Calculated properties

According to r2SCAN, monoclinic Zn3NaF7 (C2/c) has a cell volume V of 529.8 Å³, a number of formula units Z of 4 and a volume per atom of 12.04 Å³.